r²SCAN+U gives a chemically disordered alloy of NiMgV2O7 (P21/c) a site-averaged size of the atomic-sphere spin moment on nickel of 1.69 μ_B.
r²SCAN+U gives a random alloy of LaTi0.625Sc0.375O3 (Pnma) a site-averaged size of the atomic-sphere spin moment on titanium of 0.65 μ_B.